- Ru₂AlGe in P4/mmm: AM05 unit-cell volume (4 atoms) 52.66 Å³, volume per atom 13.16 Å³
- YGa₂AlN₄ in C2/m: PET-OMat-S (machine-learned potential) cell volume (16 atoms) 178.0 Å³
- Be₄Ga₂Ge₃SiN₁₀ in P2₁: r2SCANh unit cell volume 374.8 Å³, number of atoms in the cell 40
- AlSe in I4/mcm: r2SCAN unit cell volume 381.2 Å³, number of atoms in the cell 16, volume per atom 23.82 Å³
- brucite Mg(OH)2 in P-3m1: PET-OMATPES (a learned potential that was trained on r2SCAN), at its own relaxed structure and not DFT's volume of the conventional unit cell (5 atoms) 39.60 Å³
- NiSb in Fm3̄m: PBE volume of the unit cell (Z = 4) 145.2 Å³, volume per atom 18.14 Å³
- Sc₃Cu₂Li in P4/mmm: PET-OMAD-S (machine-learned potential) unit-cell volume 106.8 Å³, number of formula units Z 1, volume per atom 17.80 Å³
- Ag₂InGaTe₄ in I4̄2m: B1WC conventional cell volume 496.7 Å³, number of formula units Z 2
- SrIr3Ga2 in P6/mmm: PBEsol unit cell volume 104.8 Å³, number of formula units Z 1
- CdZn₃S₃Te in P3m1: PET-OMAD-S (machine-learned potential) volume of the conventional unit cell (8 atoms) 181.5 Å³
- GePbMg₂O₄ in Pmm2: rev-vdW-DF2 unit-cell volume 135.0 Å³, number of atoms in the cell 8
- LiSiS in P3̄m1: r2SCAN unit cell volume 112.0 Å³, number of formula units Z 2
- Mo₂SiGe in Cmmm: PBEsol unit cell volume 117.5 Å³, number of atoms in the cell 8
- Bi₂O₂Te in I4/mmm: r2SCAN+rVV10 cell volume V (10 atoms) 200.3 Å³
- Au₂Ge₂Te₅ in P3̄m1: PET-OMat-S (machine-learned potential) unit cell volume 234.8 Å³, number of atoms in the cell 9
- WMoRu₅Ag in Amm2: r2SCAN+D3(BJ)-ATM unit cell volume 227.8 Å³, number of atoms in the cell 16
- HfNb2Si2C5 in R3m: PET-OMat-S (machine-learned potential) volume of the unit cell (hexagonal axes) 396.3 Å³, number of atoms in the cell 30
- Ag₂Zn₃Al₇ in P2/m: r2SCAN unit cell volume (Z = 1) 199.9 Å³, volume per atom 16.66 Å³
- ScTiN in P6̄m2: r2SCAN unit cell volume (6 atoms) 83.45 Å³
- Sc₇Os₂Te₂ in Imm2: r2SCAN volume of the conventional unit cell (Z = 2) 485.8 Å³, volume per atom 22.08 Å³
- NbHf₂Se₂Te₄ in P3m1: rVV10 cell volume V 260.5 Å³, number of formula units Z 1
- cubic GeTe in Fm-3m: r2SCAN+rVV10 volume of the conventional unit cell 210.0 Å³, number of formula units Z 4, volume per atom 26.25 Å³
- HfSSe in P3m1: rVV10 conventional cell volume 290.7 Å³, number of atoms in the cell 12
- Pb₇Ni₈ZrI₈O₄₈ in C2: HSE06 volume of the conventional unit cell (Z = 2) 1921 Å³, volume per atom 13.34 Å³